DFT results

We ran r²SCAN on Ni2RuY3 (space group P4/mmm, tetragonal) and found that its imaginary part of the interband dielectric function at 3 eV is 11 and its imaginary part of the interband dielectric function at 5 eV is 10. We ran r²SCAN on Pt2Sr3Zn9 (space group Immm, orthorhombic) and found that its imaginary part of the interband dielectric function at 3 eV is 8.0 and its imaginary part of the interband dielectric function at 5 eV is 4.5.